First-principles data

compound	symmetry	system	functional	remark	me* [m₀]
AmNa6O6	R-3, No. 148	-	DFT-r2SCAN	-	13.00
Mn4CaO8	C2/m, No. 12	-	r2SCAN+U	-	1.90
clinopyroxene ZnCaGe2O6	C2/c, No. 15	-	DFT-r2SCAN	-	0.37
CrP3O9 (chromium metaphosphate)	Cc, No. 9	-	r2SCAN+U	-	11.00
C14H6Mn2O6	P-1	at 3 GPa	r2SCAN+D3(BJ)	doubtful	5.74
W5MgSe8	F-43m, No. 216	-	DFT-r2SCAN	doubtful: the gap is so narrow that the bands may be inverted	0.37
KRbH2I4	I422	-	DFT (LDA)	-	0.82
HfGaNaBr6	P-31c, No. 163	-	r2SCAN+rVV10	-	1.00
ordered MgSe0.5S1.5	Pm, No. 6	-	DFT-r2SCAN	-	0.30
Mg7ZnO8	R-3m	-	DFT-r2SCAN	-	0.52
Hg3AsSe4I	P63mc, No. 186	-	r2SCAN+rVV10	-	0.25
AlSc2YN4	R3m, No. 160	-	TM	doubtful: the gap is so narrow that the bands may be inverted	0.26
HgGdNaF6	P3, No. 143	-	DFT-r2SCAN	-	0.67
Sb6S4Te5	C2/m	-	r2SCAN+D3(BJ)	-	0.22
C6H10Cl4N2Pt	P21/c, No. 14	-	r2SCAN+rVV10	-	27.00
Zn2CdAl3Bi3Te3	Cm	-	AM05	doubtful: the gap is so narrow that the bands may be inverted	0.02
Zn5Be3S7Se	P3m1, No. 156	-	HLE16	-	0.34
ScIn3O6	R-3, No. 148	-	DFT (LDA)	-	0.25
ZrSc2ZnN4	I-4, No. 82	-	WC	-	5.44
BiInLi2Cl6	R-3, No. 148	-	mBJ	-	1.24
AlNbO4 (aluminum niobate)	Cmmm, No. 65	-	AM05	-	0.85
CdRbAsF6	P312, No. 149	-	DFT-r2SCAN	-	4.40
PdCaO3	P6322, No. 182	-	DFT-r2SCAN	-	3.20
CdCuCsCl6	P312, No. 149	-	r2SCAN+rVV10	-	24.00
hexagonal ZnIn2S4	P-3m1	-	HSE06 with spin-orbit coupling where it matters	-	0.30
SnPtSe4	Imma	-	SG4	doubtful: the gap is so narrow that the bands may be inverted	0.34
C6H10N4O8S2Zn	P-1	-	r2SCAN+rVV10	-	7.40
TaAgS3	Cmcm, No. 63	-	HSE06+SOC	-	0.49
AlZnAsO	Pca21, No. 29	-	r2SCAN+D3(BJ)	-	0.17
CuAgK2Cl4	Imma, No. 74	-	r2SCAN+rVV10	-	0.46
TaO2Br (tantalum dioxybromide)	Cmcm, No. 63	-	r2SCAN+rVV10	-	0.50
KGaPH	P3m1	-	DFT-PBEsol	-	0.15